DFT results

Q: What does AMSET without the carriers' screening of phonons (r2SCAN's bands fitted to HSE06's, with spin-orbit coupling) give for Ta₂Ni₃Se₈ [#55]?
A: The hole mobility at 300 K (AMSET) is 100 cm² V⁻¹ s⁻¹, the p-type PF_max (AMSET, 300 K) is 23.4 μW/(cm K²), the AMSET thermopower at 300 K for 10¹⁹ cm⁻³ hole doping is 385 μV K⁻¹, the peak p-type ZT at 300 K with an assumed lattice thermal conductivity is 0.57, the hole drift mobility along the second-best axis at T = 300 K from AMSET is 85 cm² V⁻¹ s⁻¹ and the hole POP scattering rate at 300 K (undoped crystal) is 19.1 per ps.